Simulation summary

r2SCAN with the coupling to phonons gives ScTiTc2 [#225] an electronic specific heat coefficient γ calculated with r2SCAN of 14.61 mJ/(mol K²).
r²SCAN predicts that Li2CeP2 [#164] has a ρ_calc of 3.61 g cm⁻³, an energy relative to competing phases of 10 meV per atom and an energy of cohesion of 3.93 eV per atom. Experimentally, Li2CeP2 (P-3m1) has a density of 3.45 g/cm³ (hexagonal, X-ray density, X-ray diffraction).
GGA-PBE gives the HfN electrode on a bilayer dielectric of 2.6-nm-thick HfO2 and 0.5-nm-thick SiO2 with 2 carbon and 1 nitrogen atoms in the oxygen plane and 1 carbon plus 3 unoccupied site(s) in the second plane a work per unit area to separate the interface into two free surfaces of 5.04 J m-2.
Boltzmann equation in PET-MAD, on a structure that the potential relaxed and DFT didn't gives Li2GeTeO6 [#146] (temperature: 300) a MLIP-BTE fraction of phonon thermal conductivity arising from intermode tunneling at 300 K of 5 %, a 4ph share of the total scattering rate of heat-carrying phonons at 300 K (phonon BTE with an ML potential) of 9 % and a cutoff MFP giving half of the total lattice thermal conductivity at 300 K by the BTE with a machine-learned force field of 29.8 nm.